AgYTeSe in P21 (T/K = 300) was studied in r2SCAN+rVV10, where its median mean free path of heat-carrying phonons equals 24 nm, its median group velocity of heat-carrying phonons equals 1.7 km/s and its median lifetime of the phonons responsible for heat conduction equals 14 ps.
Within r2SCAN+rVV10, the (1-11) C6H8Ag2N4O6S surface in P-1 (top layer Ag (out of AgC2HSO), then HN (out of HNO), O, CN, O (out of HNO), C2HSO (out of AgC2HSO) and 2 H, from the bulk band edges) is found to have a surface EA of 4.2 eV.
Within r2SCAN meta-GGA, La2GeSi2 in C2/m is found to have a La 5d projected DOS at the Fermi level (states/eV per La atom) of 0.55, a La 4f projected DOS at the Fermi level (states/eV per La atom) of 0.083, a Ge 4s projected DOS at the Fermi level (states/eV per Ge atom) of 0.091, a Ge 4p projected DOS at the Fermi level (states/eV per Ge atom) of 0.18 and a Si 3p projected DOS at the Fermi level (states/eV per Si atom) of 0.19.
Within r2SCAN+rVV10, SnSbS2Br in P21/m is found to have a principal EFG component V_zz at the Sn site of -18.7 ×10²¹ V/m², a Sn quadrupolar asymmetry parameter η_Q of 0.56, a principal EFG component V_zz at the Sb site of -15.3 ×10²¹ V/m², a Sb quadrupolar asymmetry parameter η_Q of 0.29, a magnitude of C_Q(Sb) of 201 MHz and a Sb NQR frequency ν_NQR (highest line) of 59.2 MHz.
Rb(HF)(H2PO4) in Pna21 was studied in r2SCAN shifted to the HSE06 gap, where its direct absorption edge (α = 1 μm⁻¹) equals 8.45 eV, its calculated absorption threshold measured from the band-gap energy equals 0.84 eV, its direct absorption edge (α = 10 μm⁻¹) equals 9.48 eV, its α_direct at λ = 589 nm equals 0.00 per μm and its ideal PCE at 0.5 μm absorber thickness (direct transitions only) equals 0.0 %.
Within MGGAC, RbBrF2 in R-3m is found to have a calculated VBM–CBM gap of 4.1 eV.
Au6HfSc5 in Immm was studied in r2SCAN meta-GGA, where its formation energy per atom equals -0.8 eV atom⁻¹.
Within r2SCAN+U, the (001) surface of Nb9WO25 in C2 (ending in half a plane of O over half a plane of O and W) is found to have an electron work function of 7.3 eV.
K6O2Se in P-31m was studied in DFT (PBEsol), where its lowest optical phonon frequency at Γ (imaginary shown as negative) equals 28.99 1/cm.
PtPd2P in Pnma was studied in r2SCAN meta-GGA, where its ρλ along the worst axis equals 19.9 ×10⁻¹⁶ Ω m².
Within HISS, SnMgBr6 in R-3 is found to have a calculated VBM–CBM gap of 2.6 eV.
Within SevenNet-l3i5 (machine-learned potential), a neutral O interstitial in hexagonal LuH3 (supercell size: 24 atoms, chemical potential limit: H-rich) is found to have a defect formation enthalpy ΔH_f of -3.1 eV.
CaMg6NiO8 in P4/mmm (at 300 K) was studied in r2SCAN+U, where its upper cut-off frequency enclosing 50% of the integrated spectral thermal conductivity κ(ω) for 100 nm grains equals 150 1/cm and its upper cut-off frequency enclosing 90% of the integrated spectral thermal conductivity κ(ω) for 100 nm grains equals 354 1/cm.
Within r2SCAN meta-GGA, Zn2Pd3Zr in P-3m1 is found to have a mean atoms-in-molecules (AIM) charge on Zr of 1.76 e, a mean atoms-in-molecules (AIM) charge on Pd of -0.80 e and a mean atoms-in-molecules (AIM) charge on Zn of 0.31 e.
Sr2Ca2Bi2O in I4/mmm was studied in HSE06 + spin-orbit coupling, where its Seebeck coefficient at zero doping and T = 600 K equals -43 μV K⁻¹ and its Seebeck coefficient at zero doping and T = 900 K equals -24 μV K⁻¹.
Substitutional F on the O site adjacent to substitutional Ta on the Sn site in rutile SnO2 in P42/mnm was studied in r2SCAN meta-GGA, where its complex binding energy (energy cost of separating the pair) for (F_O-Ta_Sn)[+2] formed from F_O[+1] + Ta_Sn[+1] equals -0.36 eV.
Within r2SCAN meta-GGA, Hf2Co3Zn2 in C2/m is found to have a calculated band-gap energy (incl. SOC) of 0.00 eV.
MoNa5O5 in C2/m was studied in HSE06 hybrid DFT, where its calculated minimum direct band gap equals 1.95 eV.
the Er(0001)/BeO(0001)A interface was studied in r2SCAN+rVV10 (remark: this method failed a lab check: work of separation), where its work of interfacial separation equals 2.31 J/m².
Within HSE06 hybrid DFT, an Al self-interstitial in AlBa3F9 in Pnma is found to have a (-2/-1) double acceptor level above the valence band of 7.27 eV, a (-2/-1) double acceptor level below the conduction band of 1.68 eV, a (-3/-2) triple acceptor level above the valence band of 7.38 eV and a (-3/-2) triple acceptor level below the conduction band of 1.57 eV.
CuHfSi2 in P4/nmm was studied in r2SCAN meta-GGA, where its compression modulus equals 143 GPa.
Y2AgSi2 in P4/mbm was studied in r2SCAN meta-GGA, where its compression modulus equals 88 GPa.
Within HSE06 hybrid DFT, rocksalt CeN is found to have a m_spin(Ce) of 0.92 μB.
Within r2SCAN+rVV10 with HSE06 band edges, substitutional Sb on the Se site in AgRbSe4 in P212121 (4a site (0.14, 0.36, 0.82), most favorable growth conditions for the defect) is found to have a formation energy E_f of the defect with charge +1 for a Fermi level at the top of the valence band of 0.69 eV, a formation energy E_f of the defect with charge 0 for a Fermi level at the top of the valence band of 1.24 eV and a formation energy E_f of the defect with charge -1 for a Fermi level at the top of the valence band of 2.36 eV.
Within r2SCAN + spin-orbit coupling, holes in Al2SrGeO6 in C2/c is found to have a peak thermoelectric power factor per relaxation time at room temperature of 5.5 ×10¹⁰ W/(m K² s), a peak thermoelectric power factor per relaxation time at 600 K of 12 ×10¹⁰ W/(m K² s) and a peak thermoelectric power factor per relaxation time at 900 K of 15 ×10¹⁰ W/(m K² s).
Ga3InRh4Sr2 in P-4m2 was studied in r2SCAN meta-GGA, where its interband contribution to ε_2 at 0.5 eV equals 93, its interband contribution to ε_2 at 0.75 eV equals 46, its interband contribution to ε_2 at 1 eV equals 42, its interband contribution to ε_2 at 1.25 eV equals 31, its interband contribution to ε_2 at 1.5 eV equals 25 and its interband contribution to ε_2 at 2 eV equals 16.
Within r2SCAN meta-GGA, Sr2InGaS5 in Cmc21 is found to have a high-frequency dielectric constant of 5.43, an ionic part of the relative permittivity of 9.14, a refractive index (RI) of 2.33, a linear birefringence of 0.100, a sub-bandgap reflectance of 0.160 and an electronic contribution to the polarizability of 30.0 Å³ per formula unit.
Within r2SCAN+rVV10, Nb(110) in contact with MgO(110) is found to have an interfacial distance of 2.19 angstrom.
Within PBEsol, with HSE06's band energies, ZnCdSe2 in P-4m2 is found to have an electron mobility weighted by the density-of-states effective mass to the power 3/2 of 35 cm²/(V s), a hole weighted mobility μ_w (mobility × DOS mass^(3/2)) of 28 cm²/(V s), a μ_p in the basal plane of a uniaxial (tetragonal, trigonal or hexagonal) crystal of 72 cm²/(V s), an electron mobility along the c axis of a tetragonal, trigonal or hexagonal crystal of 800 cm²/(V s) and a μ_amb of 120 cm²/(V s).
Within r2SCAN meta-GGA, TiPbO3 in P2/c is found to have an average on-site IFC (Pb) of 132 N/m, an average on-site IFC (Ti) of 541 N/m and an average on-site IFC (O) of 194 N/m.
Within r2SCAN+U, MnFeB2O6 in P-1 is found to have an effective mass of holes at 28° to the ac-plane normal of 0.68 mₑ, a hole effective mass at 14° from [110] of 1.8 mₑ and a hole band mass in a direction inclined at 9° to [001] of 2.7 mₑ.
Within r2SCAN meta-GGA, a pair of O_P and P_O antisite defects in SiP2O7 in P63/m (charge: 0) (remark: ends as another defect, in which an exchanged atom lies far from the site that it was given) is found to have a swap energy ΔE_swap for two nearby atoms of 16.24 eV.